Simulation summary

Q: What does hybrid DFT (HSE06) give for Cu$_{2}$S$_{2}$SeSi [#44]?
A: The calculated band gap is 1.3 eV.